Simulation summary

Q: What does a learned potential, quasi-harmonic to first order, on a structure that the potential relaxed and DFT didn't give for trigonal SiO<sub>2</sub> (space group P3<sub>1</sub>21)?
A: The MLIP-predicted CLTE at T = 300 K, averaged over the three axes is 8.1 10⁻⁶/K, the MLIP-predicted mean CLTE, 300 K to 1000 K is 9.8 10⁻⁶/K, the MLIP-predicted mode-averaged Gruneisen parameter at T = 300 K is 0.51, the MLIP-predicted isochoric thermal pressure coefficient at 300 K is 0.99 MPa/K, the linear thermal expansion coefficient along the a axis at 300 K from a machine-learning potential is 9.2 10⁻⁶/K and the linear thermal expansivity parallel to b at T = 300 K (machine-learned force field) is 9.2 10⁻⁶/K.
In the lab, SiO2 (amorphous, fused silica) shows a linear thermal expansion coefficient of 0.54 10⁻⁶/K (fibre). In the lab, SiO2 (quartz, P3121) shows a Grüneisen parameter of 0.71 (298 K) and a linear thermal expansion coefficient of 13.3 10⁻⁶/K (in the basal plane, 273 to 373 K).